Simulation summary

| compound | space group | theory | result |
|---|---|---|---|
| Cu2GeSeS2 | Imm2 | HSE06 + spin-orbit coupling | maximum hole effective mass over all directions 16 m_0; valence band DOS mass 1.1 m_0; effective density of states in the valence band at 300 K 2.9e+19 per cm³ |
| orthorhombic LaWMoSi2C | Pmmm | DFT-r2SCAN | K0 180 GPa |